Simulation summary

CrW3N6 [C2/m]; r2SCAN; bulk modulus: 316 GPa
ordered PtTe0.25S0.75 [I-42m]; PET-OMAD-S (machine-learned potential); bulk modulus: 114 GPa
stishovite (silica), at 16 GPa; PET-OMAD-S (machine-learned potential); bulk modulus: 358 GPa; vs observed: SiO2 (stishovite, P42/mnm) at ambient pressure: bulk modulus 313 GPa (isothermal, fitted with K' = 1.7)
Cs2PbF6 [P-3m1]; r2SCAN+rVV10; bulk modulus: 29 GPa
ordered Sc0.5In0.5N [P4/mmm]; PBEsol; bulk modulus: 194 GPa
cesium silver bismuth bromide double perovskite; PET-OMAD-S (machine-learned potential); bulk modulus: 25 GPa; vs observed: bulk modulus 27.3 GPa
Ba2MoWO8 [I-4]; PBEsol; bulk modulus: 63 GPa
Rh2Tl3 [I4/mcm]; r2SCAN; bulk modulus: 92 GPa
ZnCdC2O6 [R-3]; PET-OMAD-S (machine-learned potential); bulk modulus: 114 GPa
MgZn2O3 [P3m1], ε_[0001] = +1%, uniaxial; PBEsol; bulk modulus: 135 GPa
Ac2CoAlO6 [Fm-3m]; r2SCAN+U; bulk modulus: 205 GPa
ordered Cd0.5Zn0.5Se [P3m1]; PET-OMAD-S (machine-learned potential); bulk modulus: 55 GPa